First-principles data

rhombohedral K₃CaY₃Te₇ (R3m) was studied in HSE, where its calculated minimum direct energy gap equals 1.67 eV and its calculated band gap including spin-orbit coupling equals 0.84 eV.

triclinic C₇H₇N₂O₈Pr (P1̄) was studied in HSE (remark: 4f levels left out), where its calculated minimum direct energy gap equals 4.46 eV.

Within HSE, tetragonal Li₃PaO₄ (I4/mmm) is found to have a calculated minimum direct energy gap of 5.23 eV, a volumetric mass density of 6.18 g cm⁻³ and an energy above the convex hull of competing phases of -11 meV atom⁻¹.

Within HSE, tetragonal GaHfMoO₆ (P4₂nm) is found to have a calculated minimum direct energy gap of 2.31 eV.